DFT results

1. Ag₂HgSiSe₃S in Cm: HSE06 volume of the unit cell (16 atoms) 401.8 Å³, volume per atom 25.11 Å³
2. BaZn6Al2 in P4/mmm: r²SCAN cell volume V 169.0 Å³, number of formula units Z 1